[r²SCAN] spinel zinc gallate (ZnGa2O4): vibrational entropy S_vib at T = 50 K = 4.9 J/(mol K), vibrational entropy S_vib at T = 100 K = 24.5 J/(mol K), vibrational entropy S_vib at T = 200 K = 74.9 J/(mol K), vibrational entropy S_vib at T = 298 K = 121.1 J/(mol K), vibrational entropy S_vib at T = 600 K = 225.4 J/(mol K), vibrational entropy S_vib at T = 1000 K = 310.1 J/(mol K)
[r²SCAN] Ag6Ga3Al2 (R-3m): energy above the convex hull = 65 meV/atom, E_coh = 2.97 eV/atom, density of states at the Fermi level = 0.32 per eV per atom, bare Sommerfeld coefficient = 8.4 mJ/(mol K²), ρ = 8.18 g/cm^3
[r²SCAN] copper nickel chromium selenide (CuNiCr4Se8) (F-43m): energy above the convex hull = 2 meV/atom, E_coh = 3.75 eV/atom, density of states at the Fermi level = 0.36 per eV per atom, bare Sommerfeld coefficient = 12.0 mJ/(mol K²), ρ = 5.74 g/cm^3
[r²SCAN] Ta2Cr3Co (R-3m): energy above the convex hull = 112 meV/atom, E_coh = 5.16 eV/atom, density of states at the Fermi level = 0.73 per eV per atom, bare Sommerfeld coefficient = 10.32 mJ/(mol K²), ρ = 11.83 g/cm^3, formation enthalpy with spin-orbit coupling = 0.018 eV/atom
[PBEsol+DMFT at 600 K with a fixed double counting] V5CoGa4 intermetallic (P4/m), double counting: fixed, bands: pbesol, kelvin: 600: relative DMFT spectral weight of the magnetic ions at the poorer gap edge (taken as 0 for no gap or a gap set by a wide band) = 0.00 %, electronic heat capacity coefficient by DMFT = 35 mJ/(mol K²)
[r²SCAN] PdPtCuAu (P4mm): energy above the convex hull = 43 meV/atom, E_coh = 4.38 eV/atom, density of states at the Fermi level = 0.59 per eV per atom, bare Sommerfeld coefficient = 5.56 mJ/(mol K²), ρ = 15.78 g/cm^3, formation enthalpy with spin-orbit coupling = -0.108 eV/atom
[PBEsol+DMFT] PdAu (Fd-3m), 2 + 2 superlattice: linear specific heat coefficient γ = 2.498 mJ/(mol K²)
[r²SCAN] Ga6Sn (P4/nbm): energy above the convex hull = 115 meV/atom, E_coh = 2.78 eV/atom, density of states at the Fermi level = 0.34 per eV per atom, bare Sommerfeld coefficient = 5.53 mJ/(mol K²), ρ = 6.48 g/cm^3, formation enthalpy with spin-orbit coupling = 0.117 eV/atom
[PBEsol+DMFT] Co2NiAl intermetallic (P4/mmm), under an applied pressure of 3 GPa: linear specific heat coefficient γ = 50.04 mJ/(mol K²)
[r²SCAN] Zr3NiRhCuAl3 (P-6): energy above the convex hull = 2 meV/atom, E_coh = 5.35 eV/atom, density of states at the Fermi level = 0.31 per eV per atom, bare Sommerfeld coefficient = 6.66 mJ/(mol K²), ρ = 6.47 g/cm^3
[r²SCAN] ordered TiIn0.5Al0.5 (Pmmn): energy above the convex hull = 62 meV/atom, E_coh = 4.13 eV/atom, density of states at the Fermi level = 0.51 per eV per atom, bare Sommerfeld coefficient = 2.38 mJ/(mol K²), ρ = 5.54 g/cm^3
[r²SCAN] NH4B3O5 (C2/c): constant-volume heat capacity at 50 K = 12 J/(mol K), constant-volume heat capacity at 100 K = 42 J/(mol K), constant-volume heat capacity at 200 K = 95 J/(mol K), constant-volume heat capacity at 298 K = 138 J/(mol K), constant-volume heat capacity at 600 K = 217 J/(mol K), constant-volume heat capacity at 1000 K = 264 J/(mol K)
[r²SCAN] ZrIrAl intermetallic (Pnma): energy above the convex hull = 0.0 meV/atom, E_coh = 6.49 eV/atom, density of states at the Fermi level = 0.52 per eV per atom, bare Sommerfeld coefficient = 3.72 mJ/(mol K²), ρ = 9.91 g/cm^3, formation enthalpy with spin-orbit coupling = -1.022 eV/atom
[PBEsol+DMFT] VCo2Si (Fm-3m): linear specific heat coefficient γ = 37.800 mJ/(mol K²)
[r2SCAN+rVV10] amorphous Zn63Sn22In15 oxide (remark: a learned potential made the glass): vibrational entropy at 300 K = 2.69 k_B per atom, zero-point energy (ZPE) = 60.6 meV/atom
[r²SCAN] LaNiAl2 intermetallic (Cmcm): energy above the convex hull = 0.0 meV/atom, E_coh = 4.55 eV/atom, density of states at the Fermi level = 0.51 per eV per atom, bare Sommerfeld coefficient = 4.80 mJ/(mol K²), ρ = 5.26 g/cm^3
[PBEsol+DMFT] TaNbGa (Fmm2): linear specific heat coefficient γ = 6.765 mJ/(mol K²)
[r2SCAN+rVV10] Y2CBr2 (R-3m): constant-volume heat capacity at 50 K = 34.5 J/(mol K), constant-volume heat capacity at 100 K = 74.0 J/(mol K), constant-volume heat capacity at 200 K = 103.5 J/(mol K), constant-volume heat capacity at 298 K = 113.5 J/(mol K), constant-volume heat capacity at 600 K = 121.5 J/(mol K), constant-volume heat capacity at 1000 K = 123.5 J/(mol K)
[PBEsol+DMFT] NiCu (Pmmn): linear specific heat coefficient γ = 9.962 mJ/(mol K²)
[r²SCAN] sodium lithium manganese selenide (NaLiMnSe3) (P2_1/m): energy above the convex hull = 75 meV/atom, E_coh = 3.20 eV/atom, density of states at the Fermi level = 0.12 per eV per atom, bare Sommerfeld coefficient = 1.74 mJ/(mol K²), ρ = 4.29 g/cm^3
[PBEsol+DMFT] HfZrWTiTe8 (C2): linear specific heat coefficient γ = 19.14 mJ/(mol K²)
[r²SCAN] SrPdCuGa2 intermetallic (P4/nmm): energy above the convex hull = 35 meV/atom, E_coh = 3.62 eV/atom, density of states at the Fermi level = 0.50 per eV per atom, bare Sommerfeld coefficient = 5.85 mJ/(mol K²), ρ = 6.89 g/cm^3
[r²SCAN] AgAl with 5/10 of the Al sublattice occupied by Ga: volume change relative to the constituent elements = -3.80 %, enthalpy of formation from the elements = 0.00428 eV/atom, signed distance to the convex hull of competing phases (negative if stable) = 0.021 eV/atom
[r²SCAN] Y2MnFe2 intermetallic (Pmmn): energy above the convex hull = 126 meV/atom, E_coh = 4.07 eV/atom, density of states at the Fermi level = 0.71 per eV per atom, bare Sommerfeld coefficient = 8.40 mJ/(mol K²), ρ = 5.76 g/cm^3